GGA-PBEsol gives the barium manganese iron oxide Ba2MnFeO6 (space group P4/mmm, tetragonal) a total spin moment per formula unit of 6.67 μB. PBEsol+SOC gives VCr2Pt8 (space group Immm) (remark: other calculations of this phase find no net moment) a total spin moment per formula unit of 4.97 μB. HSE predicts that RbF2 (space group I4/mmm) has a total spin moment per formula unit of 0.00 μB. r2SCAN+rVV10 gives the magnesium silver phosphide MgAgP (space group Fddd, orthorhombic) a total spin moment per formula unit of 0.00 μB. r²SCAN gives the niobium molybdenum oxide NbMoO4 (space group P2/c, monoclinic) a total spin moment per formula unit of 0.00 μB. r2SCAN+rVV10 predicts that Ba2TiPoO6 (space group R3, rhombohedral) has a total spin moment per formula unit of 0.00 μB. PBEsol+SOC predicts that FeCo3S4 (space group I-42m) has a total spin moment per formula unit of 0.00 μB. HSE predicts that the gadolinium thallium sulfide GdTlS2 (space group R-3m, rhombohedral) (remark: other calculations of this phase find no net moment) has a total spin moment per formula unit of 7.0 μB. HSE predicts that Hf3Cr2C4N (space group R3m) (remark: another spin order may be lower) has a total spin moment per formula unit of 4.81 μB. r²SCAN gives the gadolinium titanium oxide GdTiO3 (space group Pnma, orthorhombic) a total spin moment per formula unit of 6.0 μB. HSE gives ZnBeS2 (space group Pmc21) a total spin moment per formula unit of 0.00 μB. GGA-PBE predicts that the Li-Cu-Al compound LiCuAl2 (space group Fm-3m, cubic) has a total spin moment per formula unit of 0.00 μB.